First-principles data

Crystal	Space group	Theory	Remark	Magnetic moment per formula unit [μB]
KNiMnF₆ (potassium nickel manganese fluoride)	Imma, orthorhombic	r2SCAN+U	-	0.00
B33 TiNi	Cmcm, orthorhombic	DFT-r2SCAN	-	0.00
TaSe (tantalum selenide)	R3̄m, rhombohedral	r2SCAN+rVV10	-	0.00
BaMnTeO₆	P312, trigonal	r2SCAN+U	-	0.00
Sr6In2N	Fm-3m	DFT-r2SCAN	-	2.45
MnGa	Pm-3m	DFT-PBE	not the ground state	0.00
NaBC	P6̄m2, hexagonal	DFT-r2SCAN	-	0.00
V₆MnFe intermetallic	P4/mmm, tetragonal	DFT-r2SCAN	-	2.12
Ni₃Sb (nickel antimonide)	Pm3̄m, cubic	DFT-r2SCAN	the magnetic order is undecided	0.4
Co2Pt3NiCu2	P-1	DFT-r2SCAN	another spin order may be lower	5.28
AgGeSbO5	Pna21	DFT-r2SCAN	-	0.00
Pd38Zn6As	Amm2	DFT (LDA)	-	0.00